r²SCAN+rVV10 gives (NH4)2SrFe(CN)6 (No. 14) (remark: without LO-TO splitting) a maximum zone-center phonon frequency (no LO-TO splitting) of 3371 cm-1.